Calculated properties

r²SCAN run on Ir2TiGa in I4/mmm finished: conventional cell volume = 115.3 Å³, number of atoms in the cell = 8
PBEsol run on Ga3Al2Bi2Sb3 in C2 finished: unit cell volume = 599.3 Å³, number of formula units Z = 2
r²SCAN run on Cr2N in P-31m finished: cell volume = 93.96 Å³, number of formula units Z = 3, volume per atom = 10.44 Å³
PBE+D3(BJ) run on CuSnO2 in P4mm finished: volume of the conventional unit cell (Z = 1) = 61.18 Å³
r²SCAN run on Mg3Ir8Ge4 in Pm-3m finished: unit cell volume = 215.1 Å³, number of formula units Z = 1, volume per atom = 14.34 Å³
r2SCAN+rVV10 run on 1T-SnS2 finished: unit cell volume (Z = 1) = 69.01 Å³
PBE run on hcp Nb in P63/mmc finished: cell volume V (2 atoms) = 37.26 Å³
r2SCAN+rVV10 run on Pd6AuAl2 in Fmmm finished: cell volume = 529.1 Å³, number of atoms in the cell = 36, volume per atom = 14.70 Å³
LDA run on RbKPdC2 in P3m1 finished: volume of the unit cell = 115.9 Å³, number of atoms in the cell = 5, volume per atom = 23.18 Å³
HISS run on Mg4TaNbN6 in C2 finished: unit-cell volume = 246.0 Å³, number of formula units Z = 2, volume per atom = 10.25 Å³
LAK run on BaSrTi2O6 in P4/mmm finished: cell volume (10 atoms) = 127.0 Å³
rVV10 run on H2InF5 in P1 finished: unit-cell volume (8 atoms) = 96.83 Å³, volume per atom = 12.10 Å³
PET-MAD-S 1.6 (machine-learned potential) run on Hg2ZnTe2S in Cm finished: conventional cell volume (12 atoms) = 355.7 Å³
MACE-MPA-0+D3(BJ) (machine-learned potential) run on Rb2PtS2 in Immm finished: unit-cell volume (10 atoms) = 256.4 Å³, volume per atom = 25.64 Å³
r²SCAN run on Tm2O2Se in P-3m1 finished: cell volume (Z = 1) = 81.55 Å³
r²SCAN run on LaMgSn in P4/nmm finished: unit cell volume = 171.1 Å³, number of atoms in the cell = 6
r2SCAN+rVV10 run on NdSmTe3 in Pnma finished: cell volume (Z = 4) = 637.8 Å³
PET-MAD-S 1.6 (machine-learned potential) run on Ru2NiAl3 in Pmmm finished: conventional cell volume (12 atoms) = 153.6 Å³, volume per atom = 12.80 Å³
r2SCAN+rVV10 run on (H3O)I·2H2O in Cc finished: unit cell volume = 468.2 Å³, number of formula units Z = 4
r²SCAN run on Hf3Pd2Al3 in P-62m finished: unit-cell volume (8 atoms) = 146.0 Å³
r²SCAN run on Ca4Pb6As6O24BrCl in P-3 finished: unit cell volume (42 atoms) = 649.4 Å³, volume per atom = 15.46 Å³
r²SCAN run on KBiF4 in P4/mmm finished: unit-cell volume (Z = 1) = 98.16 Å³, volume per atom = 16.36 Å³
PBEsol run on TiIr in P4/mmm finished: volume of the unit cell = 29.19 Å³, number of atoms in the cell = 2, volume per atom = 14.59 Å³
PET-OMat-S (machine-learned potential) run on In4Ga4As4BiSb3 in R3m finished: volume of the unit cell (hexagonal axes) = 1451 Å³, number of atoms in the cell = 48, volume per atom = 30.23 Å³